First-principles data

orthorhombic CaTiO3 (space group Pnma) was studied in r2SCAN, where its volume of the conventional unit cell (20 atoms) equals 222.8 Å³ and its volume per atom equals 11.14 Å³.
Within PET-MAD-S 1.6 (machine-learned potential), Sr2SnGaSi (space group Pm) is found to have a unit cell volume of 138.0 Å³ and a number of formula units Z of 1.
CdCl2-type manganese dichloride was studied in vdW-DF3-opt2, where its unit-cell volume (hexagonal axes) equals 199.1 Å³, its number of atoms in the cell equals 9 and its volume per atom equals 22.12 Å³.
Within HSEsol, BaZnOS (space group Cmcm) is found to have a unit cell volume of 301.9 Å³ and a number of formula units Z of 4.
monoclinic Ge2 Sb1 Se3 Y6 (space group C2/m, no. 12) was studied in r²SCAN+rVV10, where its cell volume V equals 611.3 Å³ and its number of formula units Z equals 2.
Within r²SCAN+rVV10, tetragonal Co1 Cu1 Ta2 (space group I4/mmm, no. 139) is found to have a unit cell volume of 228.1 Å³ and a number of atoms in the cell of 16.
cubic Laves phase ZrV2 was studied in PBEsol, where its conventional cell volume (Z = 8) equals 381.9 Å³ and its volume per atom equals 15.91 Å³.
Within r²SCAN+rVV10, monoclinic C11H18O4 (space group P21, no. 4) is found to have a cell volume V (Z = 2) of 532.6 Å³.
Within r2SCAN, monoclinic silver tetraiodomercurate(II) (space group P21, no. 4) is found to have a unit-cell volume (14 atoms) of 536.5 Å³.
orthorhombic calcium ferrite (space group Cmcm, no. 63) was studied in r²SCAN+U, where its volume of the unit cell equals 299.9 Å³ and its number of atoms in the cell equals 28.
Within revPBE, Ga2AlSb3 (space group I-4m2) is found to have a unit-cell volume of 374.4 Å³ and a number of atoms in the cell of 12.
Within optB86b-vdW, tetragonal Bi1 Br4 In1 (space group I41/a, no. 88) is found to have a unit-cell volume of 865.9 Å³, a number of formula units Z of 4 and a volume per atom of 36.08 Å³.
orthorhombic Al1 Cu2 Y2 (space group Cmmm, no. 65) was studied in r2SCAN, where its unit cell volume (Z = 2) equals 202.3 Å³.
tetragonal Al2 Ca1 Te4 (space group P-42m, no. 111) was studied in PET-OMAD-S (machine-learned potential), where its cell volume (Z = 1) equals 250.0 Å³.
monoclinic Ge1 Pt2 Ru2 Si3 (space group Pm, no. 6) was studied in r2SCAN, where its cell volume equals 115.9 Å³, its number of formula units Z equals 1 and its volume per atom equals 14.49 Å³.
Within r2SCAN, Ga2Al3N5 (space group C2/m) is found to have a unit cell volume of 174.2 Å³ and a number of formula units Z of 2.
Within PBE, Cu3Au-type CrPt3 is found to have a volume of the unit cell (4 atoms) of 60.00 Å³.
Within HSE06, NiSi2 (space group Pnnm) is found to have a volume of the unit cell (Z = 2) of 80.00 Å³.
Pr6O8Se (space group P-31m) was studied in r2SCAN, where its unit cell volume (15 atoms) equals 263.9 Å³ and its volume per atom equals 17.59 Å³.
Within TM, CrB-type nickel monoboride is found to have a cell volume of 62.72 Å³ and a number of formula units Z of 4.
trigonal Cs2 I6 Li1 Ru1 (space group P-3m1, no. 164) was studied in r²SCAN+rVV10, where its unit cell volume (Z = 1) equals 377.0 Å³.
Within HSE06, monoclinic Ag2 S2 Si1 Te2 Zn1 (space group C2, no. 5) is found to have a unit cell volume of 403.0 Å³ and a number of atoms in the cell of 16.
tetragonal Cr2 In1 (space group I4/mmm, no. 139) was studied in PET-MAD-S 1.6 (machine-learned potential), where its volume of the unit cell (Z = 2) equals 87.39 Å³ and its volume per atom equals 14.56 Å³.
Within r2SCAN, tetragonal O10 Sn3 Sr4 (space group I4/mmm, no. 139) is found to have a unit cell volume of 477.5 Å³, a number of formula units Z of 2 and a volume per atom of 14.04 Å³.
Ag2CdSiSe2Te2 (space group Fmm2) was studied in HSE06, where its unit-cell volume equals 920.7 Å³ and its number of formula units Z equals 4.
Within PBEsol, tetragonal Au4 Ca1 Pd2 (space group I4/mmm, no. 139) is found to have a conventional cell volume of 252.2 Å³, a number of formula units Z of 2 and a volume per atom of 18.01 Å³.
tetragonal Ni1 Sb1 Ti1 (space group P4/nmm, no. 129) was studied in r2SCAN, where its cell volume (6 atoms) equals 99.60 Å³.
hexagonal Al1 Au1 Si2 V4 (space group P-6m2, no. 187) was studied in PBEsol, where its volume of the unit cell equals 120.3 Å³ and its number of formula units Z equals 1.
tetragonal Ca1 Ge2 Pd2 (space group I4/mmm, no. 139) was studied in PBE, where its volume of the conventional unit cell (Z = 2) equals 196.6 Å³.
Within rigid-ion Morse (force field), orthorhombic zinc silicate (space group Pbam, no. 55) is found to have a volume of the unit cell (Z = 2) of 128.4 Å³.
Within GFN1-xTB (tight binding), rhombohedral Al1 Ga2 In1 P4 (space group R3m, no. 160) is found to have a unit cell volume (hexagonal axes) of 550.6 Å³, a number of formula units Z of 3 and a volume per atom of 22.94 Å³.
Within r²SCAN+rVV10, Rb2Sc2HfS6 (space group C2/m) is found to have a volume of the unit cell of 561.4 Å³ and a number of formula units Z of 2.